| formula | theory | remark | valence offset (film less substrate) [eV] | conduction offset (film less substrate) [eV] | lab value |
|---|---|---|---|---|---|
| film of F-43m CuCl(110) on Pnma NdGaO$_{3}$(100) | r2SCAN+rVV10 with HSE06 band edges | 4f levels left out | 2.20 | -1.11 | - |
| Pm-3m Sr3BiN(100) on I41/a SrWO4(001) | r2SCAN+rVV10 with HSE06 band edges | - | 4.94 | -0.29 | - |
| film of Pmc2$_{1}$ AlGaN$_{2}$(100) [wurtzite (11-20)] on Cm AlGa$_{3}$N$_{4}$(010) [wurtzite (11-20)] | r2SCAN+rVV10 with HSE06 band edges | - | -0.27 | 0.38 | - |
| film of Fm-3m RbCl(100) on P2$_{1}$2$_{1}$2$_{1}$ Ag$_{2}$GeO$_{3}$(001) | r2SCAN+rVV10 with HSE06 band edges | - | -2.27 | 2.78 | - |
| film of P-4m2 AlInAs$_{2}$(001) [zincblende (100)] on C2/c V$_{2}$Se$_{9}$(110) | r2SCAN+rVV10 with HSE06 band edges | - | 0.29 | 0.15 | - |
| film of R3m MoS$_{2}$(0001) on R-3c InF$_{3}$(01-12) | r2SCAN+rVV10 with HSE06 band edges | - | 4.76 | -0.27 | - |
| film of R-3m Ba$_{2}$NF(0001) on I4/mcm AgAuF$_{4}$(112) | r2SCAN+rVV10 with HSE06 band edges | - | 1.02 | 0.555 | - |
| film of Fd-3m Si(111) on C2/m NiPS$_{3}$(001) | r2SCAN+rVV10 with HSE06 band edges | - | 1.03 | -0.847 | - |
| film of P2/c GdTaO$_{4}$(11-1) on Pn-3m SiC$_{2}$N$_{4}$(100) | r2SCAN+rVV10 with HSE06 band edges | 4f levels left out | -1.33 | -1.29 | - |
| film of I-42d ZnGeAs$_{2}$(101) on I-42d CdSnP$_{2}$(101), coincidence cell 3 | r2SCAN+rVV10 with HSE06 band edges | not checked against measurements | 0.46 | 0.28 | - |
| film of Immm LiC(011) on P2$_{1}$3 RuGe(100) | r2SCAN+rVV10 with HSE06 band edges | - | -2.96 | 1.14 | - |
| film of I4$_{1}$/amd ScVO$_{4}$(100) on P3$_{1}$21 Te(10-10) | r2SCAN+rVV10 with HSE06 band edges | - | -3.68 | 0.0515 | - |
| film of F-43m CdTe(110) on P6$_{3}$/mmc BN(0001) | r2SCAN+rVV10 with HSE06 band edges | - | 1.34 | -2.89 | - |
| film of P-31m InSiTe$_{3}$(0001) on P6$_{3}$/mmc MoTe$_{2}$(0001) | r2SCAN+rVV10 with HSE06 band edges | - | -0.30 | -0.63 | - |
| film of P-3m1 BaMg$_{2}$Bi$_{2}$(10-11) on P6$_{3}$/mmc MoTe$_{2}$(0001), coincidence cell 2 | r2SCAN+rVV10 with HSE06 band edges | - | 1.49 | 0.856 | - |
| Fm-3m LiF(100) on C2/m Al2O3(100) | r2SCAN+rVV10 with HSE06 band edges | - | -2.77 | 2.44 | - |
| film of I4/mmm Ca$_{4}$P$_{2}$O(001) on F-43m BAs(110) | r2SCAN+rVV10 with HSE06 band edges | - | 0.56 | 0.84 | - |
| film of F-43m BeTe(110) on I4/mmm Ba$_{2}$SnO$_{4}$(001), coincidence cell 2 | r2SCAN+rVV10 with HSE06 band edges | - | -0.421 | -2.46 | - |
| film of F-43m SiC(110) on P-3m1 TiS$_{2}$(0001) | r2SCAN+rVV10 with HSE06 band edges | - | -0.48 | 1.13 | - |
| film of P-3m1 BaMg$_{2}$As$_{2}$(10-11) on Pnma SnSe(100) | r2SCAN+rVV10 with HSE06 band edges | - | 0.18 | 0.77 | - |
| film of P6$_{3}$mc GaN(11-20) on Pca2$_{1}$ HfO$_{2}$(210) | r2SCAN+rVV10 with HSE06 band edges | - | 1.75 | -1.09 | the interface of GaN with HfO2: valence band offset = 0.5 eV (GaN's edge is the higher, ALD film, XPS), conduction band offset = 2.5 eV (HfO2's edge is the higher, plasma oxidation of Hf, XPS) |
| film of P-4m2 AlInAs$_{2}$(001) [zincblende (100)] on I-42d ZnSnP$_{2}$(100), coincidence cell 3 | HSE06 | not checked against measurements | 0.17 | -0.14 | - |
| F-43m BP(110) on R-3c NdAlO3(10-14) | r2SCAN+rVV10 with HSE06 band edges | 4f levels left out | 3.64 | -0.0857 | - |
| film of Fm-3m Rb$_{2}$S(111) on Fm-3m Li$_{2}$O(111) | r2SCAN+rVV10 with HSE06 band edges | - | 0.60 | -3.11 | - |
| film of F-43m ZnTe(110) on Pnma SnSe(100) | r2SCAN+rVV10 with HSE06 band edges | - | -0.611 | 0.441 | - |
| film of P-31m BaSb$_{2}$O$_{6}$(11-20) on P6$_{3}$/mmc SrAgP(10-12) | r2SCAN+rVV10 with HSE06 band edges | - | -3.85 | 0.07 | - |
| Fm-3m Na2Se(111) on R-3m Al4C3(0001) | r2SCAN+rVV10 with HSE06 band edges | - | -1.07 | -0.264 | - |
| film of P-3m1 TiS$_{2}$(0001) on Fd-3m ZnGa$_{2}$O$_{4}$(111) | r2SCAN+rVV10 with HSE06 band edges | - | 0.722 | -3.08 | - |
| film of P6$_{3}$/mmc WS$_{2}$(0001) on Fm-3m SnTe(100) | r2SCAN+rVV10 with HSE06 band edges | - | -1.10 | 0.151 | - |
| film of I-42d AgGaSe$_{2}$(101) on I-42d CdGeAs$_{2}$(101), coincidence cell 2 | HSE06 | this method missed its lab check | -1.09 | -0.15 | - |
| film of Ia-3 Mg$_{3}$P$_{2}$(100) on P4$_{2}$/nmc ZrO$_{2}$(001) | r2SCAN+rVV10 with HSE06 band edges | - | 3.38 | -0.08 | - |
| P-3m1 Pd3P2S8(0001) on Fd-3m Ge(111) | r2SCAN+rVV10 with HSE06 band edges | - | -1.97 | -0.119 | - |